DFT results

r2SCANh predicts that CeCoIn5 (space group P4/mmm) has a spin moment of Ce of 1.05 μB and a spin moment of Co of 1.70 μB.